Crystal, Space group, Functional, Hole mass along the b-axis [m₀], mh* at 9° from [10−1] [m₀], mh* at 10° from [101] [m₀]
Tl5ICl4, "C2/m, No. 12", r2SCAN+rVV10, 0.47, 0.51, 0.56